First-principles data

PBE0 predicts that 1T-vanadium(IV) selenide has a μ_spin(V) of 1.23 μB. r²SCAN+D4 predicts that V2CAs MAX phase has a μ_spin(V) of 0.00 μB.